## ZrB4H16 (No. 215)
r²SCAN+rVV10 results
cell volume V (Z = 1): 191.7 Å³

## WTa2CsTeSe3S2 (No. 38)
r2SCAN results
unit-cell volume: 1130 Å³
number of formula units Z: 4

## Ru5Nb2Ti3 (No. 10)
MACE-MPA-0 (machine-learned potential) results
volume of the unit cell (Z = 1): 151.5 Å³

## AlRh2Cd (No. 225)
PBEsol results
volume of the conventional unit cell (16 atoms): 233.3 Å³
volume per atom: 14.58 Å³

## TaSTe (I-4m2)
PET-OMAD-S (machine-learned potential) results
remark: doubtful
unit cell volume: 563.0 Å³
number of atoms in the cell: 24

## V2H (No. 21)
r2SCAN results
unit cell volume: 58.30 Å³
number of atoms in the cell: 6

## Pt3PdS8 (R-3m)
PET-MAD-S 1.6+D3(BJ) (machine-learned potential) results
conventional cell volume (hexagonal axes): 681.6 Å³
number of atoms in the cell: 36
volume per atom: 18.93 Å³

## Al2Pt2La (No. 139)
r2SCAN results
unit cell volume: 196.3 Å³
number of atoms in the cell: 10

## SnZnCu2S4 (No. 39)
r2SCAN results
cell volume: 641.7 Å³
number of formula units Z: 4

## wurtzite BeO (P63mc)
vdW-DF3-opt2 results
cell volume: 27.45 Å³
number of formula units Z: 2
volume per atom: 6.863 Å³

## CdAgICl2 (No. 8)
PET-OMAD-S (machine-learned potential) results
cell volume: 573.8 Å³
number of atoms in the cell: 20

## NiZr4 (No. 139)
SevenNet-0 (machine-learned potential) results
conventional cell volume: 206.6 Å³
number of atoms in the cell: 10

## Mn3O4 (No. 227)
CHGNet 0.3.0 (machine-learned potential) results
unit cell volume (Z = 8): 660.3 Å³
volume per atom: 11.79 Å³

## In3ScS6 (No. 141)
r2SCAN results
volume of the conventional unit cell (Z = 8): 1898 Å³

## FeBC (No. 186)
PBE results
unit cell volume (6 atoms): 48.33 Å³
volume per atom: 8.055 Å³

## Ni3Fe2Hf (No. 44)
HSE12s results
remark: doubtful: the cell isn't fully relaxed
unit cell volume (Z = 2): 167.6 Å³
volume per atom: 13.97 Å³